Calculated properties

At the r²SCAN level, defect chalcopyrite HgGa2S4 (space group I-4) shows a ΔE(VB1–VB2) of 0.00 eV.